Simulation summary

Q: What does r²SCAN+rVV10 shifted to the HSE06 gap give for Cs₅AuBi₂ (space group No. 166)?
A: The calculated onset above band gap is 0.57 eV, the onset of direct absorption at 10 per μm is 1.92 eV, the direct absorption at 589 nm is 23 per μm and the efficiency of an ideal solar cell 0.5 μm thick by direct absorption is 17.2 %.

Task: estimate the r²SCAN shifted to the HSE06 gap result for Ba₇Ir(BO₃)₆ (space group No. 148).
Answer: calculated onset above band gap 0.85 eV, onset of direct absorption at 10 per μm 5.66 eV, direct absorption at 589 nm 0.025 per μm and efficiency of an ideal solar cell 0.5 μm thick by direct absorption 5.7 %

Task: estimate the r²SCAN+rVV10 shifted to the HSE06 gap result for C₁₆H₂₀AuN₄NaO₄S₆ (space group No. 2).
Answer: calculated onset above band gap 0.00 eV, onset of direct absorption at 10 per μm 2.18 eV, direct absorption at 589 nm 0.00 per μm and efficiency of an ideal solar cell 0.5 μm thick by direct absorption 19.2 %

Q: What does r²SCAN+rVV10 shifted to the HSE06 gap give for K2PtTe2 (space group Immm)?
A: The calculated onset above band gap is 0.87 eV, the onset of direct absorption at 10 per μm is 2.58 eV, the direct absorption at 589 nm is 0.34 per μm and the efficiency of an ideal solar cell 0.5 μm thick by direct absorption is 10.7 %.

Task: estimate the r²SCAN+rVV10 shifted to the HSE06 gap result for BaCaBiBr (space group No. 166).
Answer: calculated onset above band gap 0.12 eV, onset of direct absorption at 10 per μm 2.72 eV, direct absorption at 589 nm 0.00 per μm and efficiency of an ideal solar cell 0.5 μm thick by direct absorption 10.5 %

Q: What does r²SCAN shifted to the HSE06 gap give for Gd₃SbO₃ (space group No. 12)?
A: The calculated onset above band gap is 0.11 eV, the onset of direct absorption at 10 per μm is 1.44 eV, the direct absorption at 589 nm is 7.4 per μm and the efficiency of an ideal solar cell 0.5 μm thick by direct absorption is 29.9 %.

Q: What does r²SCAN shifted to the HSE06 gap give for Ba₂Fe₂P₂N (space group No. 12)?
A: The calculated onset above band gap is 0.17 eV, the onset of direct absorption at 10 per μm is 1.65 eV, the direct absorption at 589 nm is 33 per μm and the efficiency of an ideal solar cell 0.5 μm thick by direct absorption is 27.8 %.

Q: What does r²SCAN shifted to the HSE06 gap give for BaCuO₂(O₂) (space group No. 2)?
A: The calculated onset above band gap is 0.12 eV, the onset of direct absorption at 10 per μm is 2.80 eV, the direct absorption at 589 nm is 0.00 per μm and the efficiency of an ideal solar cell 0.5 μm thick by direct absorption is 8.3 %.